Computed values

1. GaHI (space group Immm, no. 71): DFT (r2SCAN) volume of the unit cell 381.9 Å³, number of atoms in the cell 12